Simulation summary

- Ba₂LaAlS₅ in Cmc2₁: r²SCAN refractive index for polarisation parallel to the a-axis 2.256, index of refraction for b-polarized light 2.201, refractive index for light polarized along the c axis 2.168
- Li₂PdSb in F4̄3m, (110) surface plane, terminated by Li₂PdSb over Li₂PdSb: r²SCAN surface energy 0.76 J/m²
- Sc₃SnB in Pm3̄m: r2SCAN + SOC (remark: The undoped crystal's own electrons and holes change the coefficient by 10 μV/K or more up to 10²¹ per cm³ at 300 K, up to 10²¹ at 600 K and up to 10²¹ at 900 K, and the second set's often at heavier doping and lower temperature too. Those values hang on the overlap, and on giving electrons and holes the same relaxation time. r2SCAN can close a real gap. HSE06 gives these bands no gap) intrinsic σ/τ at room temperature 47 ×10¹⁸ per Ω m s, intrinsic σ/τ at 600 K 52 ×10¹⁸ per Ω m s, intrinsic σ/τ at 900 K 59 ×10¹⁸ per Ω m s
- HfFe₂ in Fd3̄m: PBEsol mass per unit volume 11.87 g cm⁻³, average nearest-neighbour interatomic distance 2.570 Å, unit-cell edge length a 6.873 Å, Hf-site bond length averaged over the 16 nearest neighbours 2.881 Å; vs lab value: a = 7.028 Å (C15, 298 K)
- ordered Hf₀.₅Ti₀.₅P in P6₃mc: r²SCAN Hf 5d contribution to N(E_F) in states per eV per Hf atom 0.39, Ti 3d contribution to N(E_F) in states per eV per Ti atom 0.80, P 3p contribution to N(E_F) in states per eV per P atom 0.041
- dry ice (CO₂), P at the O position (P(O)): the study of a defect (r2SCAN+rVV10, against HSE06's band edges) ΔE_f of the defect at midgap under optimal growth conditions for its formation 5.60 eV
- MnAl₆C₄ in P3̄m1: r²SCAN atomic volume 12.6 Å^3/atom
- Ca₆PtAg₃ in P2₁/m: r²SCAN E_f -0.36 eV atom⁻¹
- wurtzite AlN, vacancy–vacancy defect pair (V(Al)–V(N)): r²SCAN (+3/+2) level relative to the valence band maximum -0.24 eV, (+2/+1) level relative to the valence band maximum 0.69 eV, (+1/0) level relative to the valence band maximum 1.21 eV, (0/−1) level relative to the valence band maximum 1.72 eV, (−1/−2) level relative to the valence band maximum 2.03 eV
- SrNi2In9 in P6/mmm: r²SCAN absorption cross section per unit volume of a small sphere in water from 400 to 700 nm 12 μm²/μm³, absorption cross section per unit volume of a small sphere in water from 700 to 1350 nm 3.0 μm²/μm³
- β-Ag₂CdI₄ in I4̄2m: r²SCAN (remark: without LO-TO splitting) highest Γ-point phonon frequency 141 1/cm
- LaRh₂GeBi in P4/nmm: r²SCAN (remark: metallic, and in good metals electrons carry most of the heat) K/G 3.25, longitudinal acoustic velocity 4.11 km s⁻¹, transverse sound velocity 1.92 km s⁻¹, average sound velocity 2.16 km s⁻¹, Debye temp. 233 K, minimum lattice thermal conductivity 0.58 W/(m K)
- Ca₂Pd₅Zn₂Ga in P4/mbm: r²SCAN number of 4d electrons per palladium atom in filled states 9.5, E_F-referenced center of mass of the occupied Pd 4d partial DOS -3.04 eV, number of 3d electrons per zinc atom in filled states 10, E_F-referenced center of mass of the occupied Zn 3d partial DOS -7.48 eV, number of 4s electrons per gallium atom in filled states 1.3, E_F-referenced center of mass of the occupied Ga 4s partial DOS -6.50 eV
- LaMg₆Sn₂ in P4/mmm: r²SCAN bare conduction-electron plasma energy E_p 4.15 eV, unscreened plasma energy (minimum over polarisation directions) 3.92 eV, energy of the lowest plasmon mode 11.88 eV, localised surface plasmon Q factor (−ε_1/ε_2) for 633 nm light 0.56, solar-weighted absorptance of an optically thick sample 31 %, luminous transmittance of a 10 nm thick film 19 %
- La₂FeSi in R3m: r2SCAN+rVV10 exfoliation energy per unit area 65.6 meV/Å^2, exfoliation energy E_exf 242 meV per atom, monolayer DOS at E_F 0.81 per eV per atom, Φ_monolayer 3.08 eV, net moment μ_net of the free-standing layer 0.75 μB per formula unit
- Cs₂HoYSe₄ in P2/m: r2SCAN+rVV10 shifted to the HSE06 gap (remark: 4f levels left out) calculated onset energy in excess of the band gap E_g 0.73 eV, direct absorption onset at α = 10 μm⁻¹ 3.42 eV, coefficient of direct absorption for 589 nm light 0.00 per μm, limiting efficiency of a 0.5-micrometre-thick solar cell based on the direct absorption spectrum 1.6 %
- Hg2NpO4 in P-1: r2SCAN+rVV10 mean free path above which phonons carry half of the heat at room temperature (Boltzmann transport, r²SCAN) 7.1 nm, fractional four-phonon contribution to the inverse lifetime of heat-carrying phonons at room temperature from Boltzmann transport theory at the r2SCAN level 20.1 %
- Tl₈PbInTe₆ in I4/m: r2SCAN+rVV10 bulk elastic modulus 33 GPa
- CGe₂Si₅ in I4̄2m, +2.25% [110]/[001] shear strain: HSE06 (remark: without LO-TO splitting) highest Γ-point phonon frequency 698 1/cm
- beta-TiBr₃, T = 300 K: r2SCAN+U+rVV10 median v_g of heat-carrying phonons along the κ_max direction 2.5 km s⁻¹, median phonon lifetime (heat-carrying modes, κ_max direction) 7.3 ps
- Na₄TaNb₃N₈ in P4̄: PBEsol atomic volume 15.5 Å^3/atom
- luzonite-type In₀.₇₅Ga₀.₂₅As in P4̄3m, interstitial H atom (Hᵢ), growth conditions giving the lowest defect formation energy: r2SCAN+rVV10 with HSE06 band edges E_f(q = +1, E_F = E_VBM) 1.26 eV, E_f(q = 0, E_F = E_VBM) 1.84 eV, E_f(q = -1, E_F = E_VBM) 2.80 eV
- ScMnSi in P4/nmm: r²SCAN density of electronic states at ε_F 0.69 per eV per atom
- I4/mcm Mo5Si3(110) on I222 Ag2BaSnS4(001): r2SCAN+rVV10 (remark: this method failed a lab check: work of separation) work per unit area to separate the interface into two free surfaces 2.26 J/m²